{"formula": "HfVC", "sg": "Fmmm", "xc": "PBEsol+DMFT", "Sommerfeld coefficient γ [mJ/(mol K²)]": 5.505}
{"formula": "AuNi2VS4", "sg": "P-42m", "case": "on the lattice of AgNi2VS4", "xc": "PBEsol+DMFT", "Sommerfeld coefficient γ [mJ/(mol K²)]": 65.424}
{"formula": "TiFe2Al", "sg": "P4/mmm", "case": "-0.75% biaxial strain in the (100) plane", "xc": "PBEsol+DMFT", "Sommerfeld coefficient γ [mJ/(mol K²)]": 15.924}
{"formula": "Zr4CoAg(110) slab", "sg": "P4/mmm", "case": "4.5 Å film", "xc": "PBEsol+DMFT", "Sommerfeld coefficient γ [mJ/(mol K²)]": 15.978}
{"formula": "TaVC", "sg": "Cm", "xc": "PBEsol+DMFT", "Sommerfeld coefficient γ [mJ/(mol K²)]": 3.102}
{"formula": "Nb6PtAl", "sg": "Pm-3", "xc": "PBEsol+DMFT", "Sommerfeld coefficient γ [mJ/(mol K²)]": 40.960}
{"formula": "PbPdPt2O6", "sg": "Cmmm", "xc": "PBEsol+DMFT", "Sommerfeld coefficient γ [mJ/(mol K²)]": 7.90}
{"formula": "Ba3CaTi4O10", "sg": "I4/mmm", "case": "on the lattice of Ba3EuTi4O10", "xc": "PBEsol+DMFT", "Sommerfeld coefficient γ [mJ/(mol K²)]": 32.53}